Computed values

Calculations on AuNb<sub>3</sub>Ta<sub>2</sub> [P4/mmm, no. 123] with DFT (r2SCAN) yield a unit cell volume (6 atoms) of 107.6 Å³ and a volume per atom of 17.93 Å³.

With HISS, we obtain for Pd8Sn2Bi [C2/m] a volume of the unit cell of 370.2 Å³, a number of formula units Z of 2 and a volume per atom of 16.83 Å³.

With PET-OMAD-S (machine-learned potential), we obtain for hexagonal titanium diboride a conventional cell volume of 25.12 Å³, a number of atoms in the cell of 3 and a volume per atom of 8.374 Å³.

Calculations on t-selenium with DFT (PBE) (remark: doubtful: it relaxed to a cell whose proportions differ from the given one's by over 8%) yield a unit cell volume (3 atoms) of 88.83 Å³.

Calculations on Al<sub>2</sub>ZnMo [I4/mmm, no. 139] with DFT (r2SCAN) yield a cell volume of 117.0 Å³, a number of formula units Z of 2 and a volume per atom of 14.62 Å³.

With DFT (r2SCAN), we obtain for ZnMg<sub>2</sub>O<sub>3</sub> [P4/nmm, no. 129] a volume of the unit cell of 113.2 Å³ and a number of formula units Z of 2.

Calculations on ZnO [P42/mnm] with DFT (PBE) yield a unit cell volume of 103.3 Å³ and a number of formula units Z of 4.

Calculations on PbCr<sub>5</sub> [Cmmm, no. 65] with DFT (r2SCAN) yield a unit-cell volume (12 atoms) of 157.7 Å³ and a volume per atom of 13.14 Å³.

With DFT (r2SCAN), we obtain for GaIr<sub>3</sub>Sr<sub>2</sub> [P6<sub>3</sub>/mmc, no. 194] a volume of the conventional unit cell of 230.5 Å³ and a number of atoms in the cell of 12.

Calculations on Ru2GeSi [P21] with MACE-MPA-0 (machine-learned potential) yield a cell volume of 111.6 Å³ and a number of atoms in the cell of 8.

With DFT (PBEsol), we obtain for hcp Rb [P63/mmc] a unit cell volume (2 atoms) of 172.7 Å³ and a volume per atom of 86.36 Å³.

Calculations on ordered PtIn<sub>1.5</sub>Al<sub>0.5</sub> [Ibam, no. 72] with DFT (r2SCAN) yield a unit cell volume (24 atoms) of 496.3 Å³ and a volume per atom of 20.68 Å³.